Calculated properties

1T-niobium ditelluride (NbTe2), pressurized to 2 GPa by PBEsol+DMFT → coefficient of the T-linear term in the electronic heat capacity 5.502 mJ/(mol K²); vs experimental value: NbTe2 (C2/m) at ambient pressure: Sommerfeld coefficient 3 mJ/(mol K²)
LuNiZn4 intermetallic [F-43m], with the lattice vectors of LuRuZn4 by PBEsol+DMFT → coefficient of the T-linear term in the electronic heat capacity 9.570 mJ/(mol K²)
Sc4Ti2MgZnN2 [I4/mmm] by PBEsol+DMFT → coefficient of the T-linear term in the electronic heat capacity 13.93 mJ/(mol K²)
Ta4NiAl intermetallic [I422] by PBEsol+DMFT → coefficient of the T-linear term in the electronic heat capacity 17.058 mJ/(mol K²)
LuNi4Ge (lutetium nickel germanide) [F-43m] by PBEsol+DMFT → coefficient of the T-linear term in the electronic heat capacity 14.022 mJ/(mol K²)
ZrRuAl intermetallic [Cmcm] by PBEsol+DMFT → coefficient of the T-linear term in the electronic heat capacity 4.425 mJ/(mol K²)
Co7Al intermetallic [Fm-3m] by PBEsol+DMFT → coefficient of the T-linear term in the electronic heat capacity 91.92 mJ/(mol K²)
RhPtNiGa intermetallic [F-43m], (110) surface plane, 4.2 Å thick by PBEsol+DMFT → coefficient of the T-linear term in the electronic heat capacity 34.736 mJ/(mol K²)
LaPd4Sn6 intermetallic, slab model of the (001) surface, ~10 Å thick, indexed on the ordered crystal's axes, outermost Sn replaced by Ge by PBEsol+DMFT → coefficient of the T-linear term in the electronic heat capacity 11.78 mJ/(mol K²)
NiGaAs (nickel gallium arsenide) [F-43m] by PBEsol+DMFT → coefficient of the T-linear term in the electronic heat capacity 2.556 mJ/(mol K²)
Ti3Ge [Pm-3n] by PBEsol+DMFT → coefficient of the T-linear term in the electronic heat capacity 17.504 mJ/(mol K²)
TaNb2Au6 intermetallic [R-3m] by PBEsol+DMFT → coefficient of the T-linear term in the electronic heat capacity 6.813 mJ/(mol K²)